| compound | space group | functional | strongest infrared line [cm-1] | strongest infrared line's intensity [km/mol] | total infrared intensity [km/mol] | highest polar longitudinal frequency [cm-1] |
|---|---|---|---|---|---|---|
| Li3TaO4 | Pmn21, No. 31 | r2SCAN | 712 | 786 | 4342 | 859 |
| CaFeSn(PO4)3 | R3c, No. 161 | r2SCAN+U and HSE06 | 972 | 2920 | 16379 | 1267 |
| Cu2ZnSiSe2S2 | Fmm2, No. 42 | r2SCAN | 454 | 545 | 1946 | 483 |
| Na4CoO4 | P-1, No. 2 | r2SCAN+U and HSE06 | 596 | 568 | 2976 | 723 |
| Ba3TiMo2O9 | C2 | r2SCAN+U and PBEsol+U | 258 | 6094 | 25672 | 735 |
| Ca2AuAs | Fm-3m, No. 225 | r2SCAN | 146 | 2276 | 2360 | 191 |
| SrLaAgTeSe2 | Cmcm, No. 63 | r2SCAN+rVV10 and r2SCAN | 127 | 446 | 1168 | 192 |
| NiTa2O6 | P321, No. 150 | r2SCAN+U and HSE06 | 298 | 1594 | 13253 | 847 |
| NaVTeO5 | P21/c, No. 14 | r2SCAN | 610 | 1041 | 6594 | 984 |
| KMn(CO3)F | P-6c2 | r2SCAN+U and HSE06 | 1446 | 2653 | 3714 | 1542 |
| Gd3CuGeS7 | P63 | r2SCAN and HSE06 | 241 | 1726 | 4572 | 440 |
| SrMn2As2 | I4/mmm, No. 139 | r2SCAN and HSE06 | 215 | 501 | 977 | 248 |
| kusachiite (Bi2CuO4) | - | PBEsol+U | 447 | 2014 | 5639 | 547 |
| Ga2Te3 | Cc, No. 9 | r2SCAN+rVV10 and r2SCAN | 180 | 151 | 804 | 242 |
| Cu4O(AsO4)2 | P-1, No. 2 | r2SCAN and HSE06 | 724 | 1059 | 8273 | 919 |
| RbLaO2 | R-3m, No. 166 | r2SCAN | 193 | 2178 | 2770 | 474 |